Computed values

r2SCAN with HSE06 band edges run on Zn2SnSiP4 (space group I-4, no. 82), As_Si finished: zero phonon line (hole capture at charge 0) = 1.30 eV, relaxation energy (hole capture at charge 0) = 0.20 eV, mean phonon energy (hole capture at charge 0) = 34 meV, lower bound on the Huang Rhys factor (hole capture at charge 0) = 5.9, classical barrier to nonradiative capture (hole capture at charge 0) = 1.53 eV, emission peak if radiative (hole capture at charge 0) = 1.11 eV
r2SCAN+rVV10 with HSE06 band edges run on Li2In2SiSe6 (space group Cc), In vacancy, site 4a at 0.34 0.07 0.01 (remark: further charges may be stable) finished: zero phonon line (electron capture at charge +1) = 1.26 eV, relaxation energy (electron capture at charge +1) = 1.32 eV
r2SCAN with HSE06 band edges run on antifluorite Na2S, V_S (remark: further charges may be stable) finished: zero phonon line (electron capture at charge +2) = 2.06 eV, relaxation energy (electron capture at charge +2) = 0.74 eV, mean phonon energy (electron capture at charge +2) = 22 meV, lower bound on the Huang Rhys factor (electron capture at charge +2) = 34.3, classical barrier to nonradiative capture (electron capture at charge +2) = 0.59 eV, emission peak if radiative (electron capture at charge +2) = 1.32 eV
r2SCAN with HSE06 band edges run on monoclinic AlNbO4, O_i finished: zero phonon line (hole capture at charge -1) = 2.37 eV, relaxation energy (hole capture at charge -1) = 2.09 eV
r2SCAN+rVV10 with HSE06 band edges run on K3Na2SnP3 (space group Cmce, no. 64), V_Sn (remark: further charges may be stable) finished: zero phonon line (electron capture at charge +1) = 0.97 eV, relaxation energy (electron capture at charge +1) = 0.52 eV, mean phonon energy (electron capture at charge +1) = 29 meV, lower bound on the Huang Rhys factor (electron capture at charge +1) = 18.1, classical barrier to nonradiative capture (electron capture at charge +1) = 0.10 eV, emission peak if radiative (electron capture at charge +1) = 0.45 eV
HSE06 run on wurtzite ZnO (space group P63mc), interstitial Cu finished: zero phonon line (electron capture at charge +2) = 1.84 eV, mean phonon energy (electron capture at charge +2) = 55 meV, classical barrier to nonradiative capture (electron capture at charge +2) = 0.10 eV, emission width at 300 K (electron capture at charge +2) = 0.67 eV
r2SCAN with HSE06 band edges run on Ca2BiGaO6 (space group P21/c), Ga on Bi's site finished: zero phonon line (hole capture at charge 0) = 1.44 eV, relaxation energy (hole capture at charge 0) = 0.80 eV, classical barrier to nonradiative capture (hole capture at charge 0) = 0.13 eV, emission peak if radiative (hole capture at charge 0) = 0.64 eV
r2SCAN+rVV10 with HSE06 band edges run on Ag2Ga2Te3Se (space group C2, no. 5), F_Se finished: zero phonon line (electron capture at charge 0) = 0.85 eV, relaxation energy (electron capture at charge 0) = 0.85 eV, mean phonon energy (electron capture at charge 0) = 15 meV, lower bound on the Huang Rhys factor (electron capture at charge 0) = 58.1, classical barrier to nonradiative capture (electron capture at charge 0) = 0.00 eV
r2SCAN+rVV10 with HSE06 band edges run on Ag3NbS4 (space group P-43m), S vacancy (remark: further charges may be stable) finished: zero phonon line (hole capture at charge -1) = 2.31 eV, relaxation energy (hole capture at charge -1) = 0.18 eV, mean phonon energy (hole capture at charge -1) = 31 meV, emission peak if radiative (hole capture at charge -1) = 2.13 eV, emission width at 300 K (hole capture at charge -1) = 0.24 eV
r2SCAN+rVV10 with HSE06 band edges run on MgCd2ZnSe4 (space group I-4), Li on Cd's site, site 2c at 0 0.5 0.25 (remark: further charges may be stable) finished: zero phonon line (electron capture at charge 0) = 1.84 eV
r2SCAN with HSE06 band edges run on AgCd2AlS4 (space group I-42m, no. 121), N_S finished: zero phonon line (electron capture at charge 0) = 1.57 eV, relaxation energy (electron capture at charge 0) = 0.21 eV, mean phonon energy (electron capture at charge 0) = 38 meV, lower bound on the Huang Rhys factor (electron capture at charge 0) = 5.7, classical barrier to nonradiative capture (electron capture at charge 0) = 2.16 eV, emission peak if radiative (electron capture at charge 0) = 1.36 eV
r2SCAN with HSE06 band edges run on BiGaTeO6 (space group P312, no. 149), Sn_Bi (remark: further charges may be stable) finished: zero phonon line (hole capture at charge -1) = 1.97 eV, relaxation energy (hole capture at charge -1) = 0.77 eV, mean phonon energy (hole capture at charge -1) = 63 meV, lower bound on the Huang Rhys factor (hole capture at charge -1) = 12.2, classical barrier to nonradiative capture (hole capture at charge -1) = 0.47 eV, emission peak if radiative (hole capture at charge -1) = 1.21 eV
r2SCAN with HSE06 band edges run on FeSi2 (space group Cmce, no. 64), B_Si, 16g (0.13, 0.04, 0.73) (remark: further charges may be stable) finished: zero phonon line (electron capture at charge 0) = 1.30 eV, relaxation energy (electron capture at charge 0) = 0.21 eV, mean phonon energy (electron capture at charge 0) = 47 meV, emission peak if radiative (electron capture at charge 0) = 1.09 eV
r2SCAN with HSE06 band edges run on HfSiO4 (space group I41/amd), interstitial Cl finished: zero phonon line (electron capture at charge 0) = 4.68 eV, relaxation energy (electron capture at charge 0) = 1.69 eV, mean phonon energy (electron capture at charge 0) = 62 meV, lower bound on the Huang Rhys factor (electron capture at charge 0) = 27.0, classical barrier to nonradiative capture (electron capture at charge 0) = 1.33 eV, emission peak if radiative (electron capture at charge 0) = 2.99 eV
r2SCAN with HSE06 band edges run on CaBi2O4 (space group C2/c, no. 15), V_Bi, crystallographic site 8f, atomic coordinates (0.08, 0.26, 0.99) (remark: further charges may be stable) finished: zero phonon line (electron capture at charge -2) = 1.92 eV, relaxation energy (electron capture at charge -2) = 1.29 eV, mean phonon energy (electron capture at charge -2) = 43 meV, lower bound on the Huang Rhys factor (electron capture at charge -2) = 30.3, classical barrier to nonradiative capture (electron capture at charge -2) = 0.08 eV
r2SCAN+rVV10 with HSE06 band edges run on Zn2SnSe4 (space group I-4, no. 82), Sb_Sn finished: zero phonon line (hole capture at charge 0) = 1.01 eV, relaxation energy (hole capture at charge 0) = 0.31 eV, mean phonon energy (hole capture at charge 0) = 20 meV, lower bound on the Huang Rhys factor (hole capture at charge 0) = 15.3, classical barrier to nonradiative capture (hole capture at charge 0) = 0.40 eV, emission peak if radiative (hole capture at charge 0) = 0.70 eV